compound, symmetry, method, remark, result
ruthenium aluminum silicide RuAl2Si, #129, r²SCAN, -, cell volume V 111.0 Å³; number of formula units Z 2
barium arsenide BaAs3, #14, PBEsol, -, cell volume V (Z = 4) 442.5 Å³; volume per atom 27.66 Å³
barium tin technetium oxide Ba2SnTcO6, #123, HSE06, -, cell volume V 135.0 Å³; number of atoms in the cell 10; volume per atom 13.50 Å³
lutetium sodium gallium sulfide LuNa2GaS4, #82, MS-PBEl, -, cell volume V 429.9 Å³; number of formula units Z 2; volume per atom 26.87 Å³
lanthanum iron beryllium boride LaFeBeB, #7, r²SCAN+rVV10, -, cell volume V 120.2 Å³; number of formula units Z 2
γ-Ag3IS, -, PET-MAD-S 1.6 (machine-learned potential), -, cell volume V (hexagonal axes) 359.3 Å³; number of formula units Z 3; volume per atom 23.95 Å³
hcp Cu, #194, optB88-vdW, -, cell volume V 24.47 Å³; number of atoms in the cell 2
rubidium nickel hydride RbNiH, #63, HSE06, "doubtful: the cells may be in different spin or electronic states, so their differences needn't come from the stated change", cell volume V 278.2 Å³; number of atoms in the cell 12
CLiNO, #160, PET-OMat-S (machine-learned potential), -, "cell volume V (hexagonal axes, Z = 3) 134.3 Å³; volume per atom 11.19 Å³"
Sc4ZrO, C2/c, r²SCAN, -, cell volume V (24 atoms) 476.6 Å³
magnesium cadmium zinc telluride Mg2CdZnTe4, #8, PBEsol, -, cell volume V 515.0 Å³; number of formula units Z 2
GeO, #19, HSE06, -, cell volume V (16 atoms) 252.3 Å³
sodium indium selenide Na5InSe4, #11, PBEsol, -, cell volume V (Z = 2) 517.0 Å³
barium mercury arsenide Ba2HgAs2, #72, r²SCAN+rVV10, -, cell volume V 652.4 Å³; number of atoms in the cell 20; volume per atom 32.62 Å³
SiHBr3·H2O, P1, rVV10, -, cell volume V 162.1 Å³; number of atoms in the cell 8
Rh2VSn intermetallic, #139, r²SCAN+D3, -, cell volume V (8 atoms) 119.9 Å³